First-principles data

Crystal & Symmetry & Functional & Result \\
\hline
BaMg$_2$AuSi & Fmm2 & PET-MAD-S 1.6 (machine-learned potential) & cell volume V (20 atoms) 488.1 Å³ \\
HfRu4Zn2Ge & P4/mmm & HSE & conventional cell volume 113.5 Å³; number of atoms in the cell 8; volume per atom 14.19 Å³ \\
CuAuSe$_4$ & P2$_1$/m & r²SCAN & unit-cell volume (12 atoms) 271.2 Å³ \\
Fe$_5$PdNi$_6$ & Immm & SevenNet-l3i5 (machine-learned potential) & volume of the conventional unit cell 278.2 Å³; number of formula units Z 2 \\
RbKPb$_2$Sb$_2$ & P4mm & r2SCAN+D3(BJ) & unit cell volume 234.4 Å³; number of atoms in the cell 6 \\
SrAuCdGe$_2$ & I$\bar{4}$m2 & r²SCAN & unit cell volume (Z = 2) 223.2 Å³; volume per atom 22.32 Å³ \\
AlGaO$_3$ & R$\bar{3}$ & MACE-MPA-0 (machine-learned potential) & unit cell volume (hexagonal axes) 280.2 Å³; number of atoms in the cell 30 \\
GeOF$_2$ & C2/c & HSE & conventional cell volume 176.0 Å³; number of atoms in the cell 16 \\
ilmenite-type zinc metastannate & R$\bar{3}$ & SevenNet-0 (machine-learned potential) & volume of the conventional unit cell (hexagonal axes) 357.5 Å³; number of atoms in the cell 30 \\
La$_6$Ga$_2$NO & Fm$\bar{3}$m & DFT-LDA & conventional cell volume (40 atoms) 957.1 Å³; volume per atom 23.93 Å³ \\
WMo$_5$BC$_3$ & Amm2 & r²SCAN & unit cell volume 229.4 Å³; number of formula units Z 2 \\
Ag$_4$In$_3$Sb(SeO$_4$)$_8$ & C2/m & r2SCANh & conventional cell volume (Z = 2) 1424 Å³ \\